Calculated properties

Q: What does MACE-MPA-0+D3(BJ) (machine-learned potential) give for low cristobalite (O₂Si)?
A: The unit cell volume is 168.1 Å³, the number of atoms in the cell is 12 and the volume per atom is 14.01 Å³.

Q: What does SevenNet-0 (machine-learned potential) give for monoclinic GeLu₂O₇Si (Cm, monoclinic)?
A: The unit cell volume (Z = 2) is 291.6 Å³.

Q: What does BLYP give for Zr2PdN (R3m)?
A: The unit cell volume (hexagonal axes, 12 atoms) is 198.1 Å³.

Task: estimate the PET-OMat-S (machine-learned potential) result for orthorhombic Au₃KSn₃ (Pmmn, orthorhombic).
Answer: unit cell volume 354.0 Å³ and number of atoms in the cell 14

Q: What does PET-MAD-S 1.6 (machine-learned potential) give for triclinic AsBi₂S₆SbSe₂ (P1, triclinic)?
A: The unit cell volume (Z = 1) is 365.1 Å³ and the volume per atom is 30.43 Å³.

Q: What does r2SCAN give for tetragonal Cu₂Sb₂Sr (P4/nmm, tetragonal)?
A: The unit cell volume (10 atoms) is 224.3 Å³.

Task: estimate the r²SCAN+D3(BJ) result for rhombohedral CaMg₂O₆W (R3, rhombohedral).
Answer: unit cell volume (hexagonal axes, 30 atoms) 340.7 Å³ and volume per atom 11.36 Å³

Task: estimate the MACE-MPA-0 (machine-learned potential) result for La2C3 (I-43d).
Answer: unit cell volume (Z = 8) 689.8 Å³

Q: What does r²SCAN+rVV10 give for CdInSnBr5 (C2/c)?
A: The unit cell volume (32 atoms) is 1123 Å³ and the volume per atom is 35.08 Å³.

Q: What does r²SCAN+D3(BJ) give for monoclinic Pt₃Se₄Te₂ (C2/m, monoclinic)?
A: The unit cell volume is 400.0 Å³ and the number of atoms in the cell is 18.

Q: What does r²SCAN+rVV10 give for monoclinic I₆Mg₂Pb (C2/m, monoclinic)?
A: The unit cell volume is 673.4 Å³, the number of atoms in the cell is 18 and the volume per atom is 37.41 Å³.

Task: estimate the MS-PBEl result for cubic CsF₆FrPb₂ (Fm-3m, cubic).
Answer: unit cell volume (Z = 4) 953.4 Å³